DFT results

At the DFT (r2SCAN) level, Sr₂Lu₂O₅ in No. 164 shows a calculated band gap of 3.72 eV.
According to hybrid DFT (HSE06), Ba₂BiCmO₆ in No. 14 has a calculated band gap of 2.20 eV.